{"formula": "ordered Sb2S1.5Se1.5", "sg": "P21/m, No. 11", "case": "neutral Sb vacancy (next to 5 S and 1 Se), 40-atom cell, μ_i = μ_i(pure element)", "xc": "SevenNet-l3i5+D3(BJ) (machine-learned potential)", "energy of formation [eV]": 1.76}
{"formula": "C1 Mo1 N3 Ti7", "sg": "Cm, No. 8", "case": "neutral Ti vacancy (site 6 of 7), 36-atom cell, μ_i = μ_i(pure element)", "xc": "HSE06 hybrid DFT", "remark": "doubtful: it includes the strain energy of another functional's geometry", "energy of formation [eV]": 4.45}
{"formula": "ordered MoSe0.5S1.5", "sg": "P3m1, No. 156", "case": "neutral Se vacancy, Se-rich regime", "xc": "r²SCAN+rVV10", "energy of formation [eV]": 2.55}
{"formula": "CaLa3Se4", "sg": "Cmmm", "case": "neutral Se vacancy (next to 1 Ca and 5 La), 32-atom cell, from the pure elements", "xc": "PET-OMat-S (machine-learned potential)", "energy of formation [eV]": 4.57}
{"formula": "Ba2 Nb1 O6 Ti1", "sg": "Fm-3m, No. 225", "case": "neutral Ba self-interstitial, 30-atom cell, μ_i = μ_i(pure element)", "xc": "WC", "remark": "doubtful: it includes the strain energy of another functional's geometry", "energy of formation [eV]": 10.01}
{"formula": "Pt9 Sn1 Zr2", "sg": "P4/mmm, No. 123", "case": "neutral antisite Sn on the Pt sublattice (site 2 of 4), 24-atom cell, μ_i = μ_i(pure element)", "xc": "GAM", "remark": "doubtful: it includes the strain energy of another functional's geometry", "energy of formation [eV]": 2.10}
{"formula": "Pt3Ni4Ge4", "sg": "P3m1", "case": "neutral Ni vacancy (next to 6 Ge, 3 Ni and 4 Pt), 33-atom cell, from the pure elements", "xc": "r2SCAN meta-GGA", "energy of formation [eV]": 0.14}
{"formula": "LaZn5Ga7", "sg": "C2", "case": "neutral Zn vacancy (next to 6 Ga and 4 Zn), 26-atom cell, from the pure elements", "xc": "vdW-DF2", "remark": "doubtful: it includes the strain energy of another functional's geometry", "energy of formation [eV]": -1.12}
{"formula": "Pd8 Pt1", "sg": "I4/mmm, No. 139", "case": "neutral interstitial B, 27-atom host supercell, Pd-rich regime", "xc": "r2SCAN meta-GGA", "energy of formation [eV]": -1.10}
{"formula": "ordered Cs0.5K0.5O", "sg": "C2/c, No. 15", "case": "neutral Cs vacancy, 32-atom cell, μ_i = μ_i(pure element)", "xc": "HSE06 hybrid DFT", "remark": "doubtful: it includes the strain energy of another functional's geometry", "energy of formation [eV]": 2.32}
{"formula": "Al1 Au2 Ga1 Y1", "sg": "P4/nmm, No. 129", "case": "neutral Y vacancy, 30-atom cell, μ_i = μ_i(pure element)", "xc": "r2SCAN meta-GGA", "remark": "doubtful", "energy of formation [eV]": 3.78}
{"formula": "Hf2 S8 Ti1 Zr1", "sg": "P3m1, No. 156", "case": "neutral S vacancy (site 5 of 8), 36-atom cell, μ_i = μ_i(pure element)", "xc": "r²SCAN+D3(BJ)", "energy of formation [eV]": 4.47}
{"formula": "As2 Cu1 Ni1 Sr2", "sg": "P-6m2, No. 187", "case": "neutral As vacancy (next to 3 Ni), 24-atom cell, μ_i = μ_i(pure element)", "xc": "r²SCAN+SOC", "remark": "doubtful: it includes the strain energy of another functional's geometry", "energy of formation [eV]": 4.09}
{"formula": "I1 Sc1 Te1", "sg": "P3m1, No. 156", "case": "neutral antisite Te on the I sublattice, 27-atom cell, μ_i = μ_i(pure element)", "xc": "MACE-MPA-0+D3(BJ) (machine-learned potential)", "energy of formation [eV]": 1.39}
{"formula": "C1 N4 V2 W3", "sg": "P3m1, No. 156", "case": "neutral antisite vanadium on the W sublattice (site 3 of 3), 40-atom cell, μ_i = μ_i(pure element)", "xc": "rev-vdW-DF2", "remark": "doubtful: it includes the strain energy of another functional's geometry", "energy of formation [eV]": -2.56}
{"formula": "Cu2Au6Al", "sg": "Fmmm", "case": "neutral Cu vacancy, Cu-rich", "xc": "r2SCAN meta-GGA", "energy of formation [eV]": 0.36}
{"formula": "Sn2O3", "sg": "P21/c", "case": "neutral O vacancy, O-rich", "xc": "HSE06 hybrid DFT", "energy of formation [eV]": 4.14}
{"formula": "Cs3 P1 S3", "sg": "R3m, No. 160", "case": "neutral Cs vacancy, 28-atom cell, μ_i = μ_i(pure element)", "xc": "r2SCAN meta-GGA", "energy of formation [eV]": 2.43}
{"formula": "Mg6 Pd5 Sn1", "sg": "C2/m, No. 12", "case": "neutral interstitial N, 24-atom cell, μ_i = μ_i(pure element)", "xc": "r²SCAN+rVV10", "remark": "doubtful: it includes the strain energy of another functional's geometry", "energy of formation [eV]": 0.48}
{"formula": "Ag1 Ba2 C1 Ir1", "sg": "P4/mmm, No. 123", "case": "neutral Ba vacancy, 30-atom cell, μ_i = μ_i(pure element)", "xc": "DFT-LDA", "remark": "doubtful: it includes the strain energy of another functional's geometry", "energy of formation [eV]": 3.05}
{"formula": "N2 Ti1 Zr2", "sg": "C2/m, No. 12", "case": "neutral antisite Ti on the Zr sublattice (4-fold site), 30-atom cell, μ_i = μ_i(pure element)", "xc": "MACE-MPA-0 (machine-learned potential)", "energy of formation [eV]": 0.05}
{"formula": "Ba3Ti2MnO9", "sg": "P-3m1", "case": "neutral Ti vacancy, 30-atom cell, from the pure elements", "xc": "DFT (PBEsol)", "remark": "doubtful", "energy of formation [eV]": 12.06}
{"formula": "NbOBr2 (niobium oxydibromide)", "sg": "C2, No. 5", "case": "neutral O vacancy, O-rich regime", "xc": "r²SCAN+rVV10", "energy of formation [eV]": 5.39}
{"formula": "YAG (yttrium aluminum garnet)", "case": "neutral O vacancy, O-rich regime", "xc": "r2SCAN meta-GGA", "energy of formation [eV]": 6.97}